crystal	space group	theory	result
Ag4Au5In	P4/mmm	r2SCAN meta-GGA	interband ε2 (3 eV) 5.1; interband ε2 (5 eV) 4.1
tetragonal Ba₂YB₁₈ (barium yttrium boride)	P4/mmm	r2SCAN meta-GGA	interband ε2 (0.5 eV) 2.8; interband ε2 (0.75 eV) 16; interband ε2 (1 eV) 6.1; interband ε2 (1.25 eV) 2.2; interband ε2 (1.5 eV) 1.1; interband ε2 (2 eV) 0.96
Ca3Pd2Al9	Immm	r2SCAN meta-GGA	interband ε2 (0.5 eV) 33; interband ε2 (0.75 eV) 41; interband ε2 (1 eV) 39; interband ε2 (1.25 eV) 39; interband ε2 (1.5 eV) 30; interband ε2 (2 eV) 21
La2Cu2Ga3	Cmcm	r2SCAN meta-GGA	interband ε2 (3 eV) 13; interband ε2 (5 eV) 9.0
filled skutterudite BaIr₄As₁₂	-	r2SCAN meta-GGA	interband ε2 (3 eV) 20; interband ε2 (5 eV) 14
tetragonal Sr₂NiZn₃Ge₄ (strontium nickel zinc germanide)	P4̄m2	r2SCAN meta-GGA	interband ε2 (0.5 eV) 74; interband ε2 (0.75 eV) 45; interband ε2 (1 eV) 31; interband ε2 (1.25 eV) 16; interband ε2 (1.5 eV) 9.8; interband ε2 (2 eV) 11
rhombohedral Sc₈PTe₄S₃	R3̄m	r2SCAN meta-GGA	interband ε2 (3 eV) 6.0; interband ε2 (5 eV) 7.6
hexagonal Sr₂Pt₇Al₁₂ intermetallic	P6̄	r2SCAN meta-GGA	interband ε2 (3 eV) 12; interband ε2 (5 eV) 7.1
orthorhombic Cs₄Au₃Tl intermetallic	Pmm2	r2SCAN meta-GGA	interband ε2 (0.5 eV) 6.0; interband ε2 (0.75 eV) 10; interband ε2 (1 eV) 6.0; interband ε2 (1.25 eV) 3.5; interband ε2 (1.5 eV) 4.2; interband ε2 (2 eV) 4.5
tetragonal SrMgZnGa₂ intermetallic	I4̄m2	r2SCAN meta-GGA	interband ε2 (3 eV) 11; interband ε2 (5 eV) 4.4
trigonal Nb₃GaCN	P3̄m1	r2SCAN meta-GGA	interband ε2 (3 eV) 14; interband ε2 (5 eV) 8.3
triclinic C₁₆H₈Cl₃Cu₂N₄S₄Se₄	P1̄	r2SCAN+rVV10	interband ε2 (0.5 eV) 0.74; interband ε2 (0.75 eV) 0.41; interband ε2 (1 eV) 0.43; interband ε2 (1.25 eV) 1.8; interband ε2 (1.5 eV) 2.0; interband ε2 (2 eV) 2.0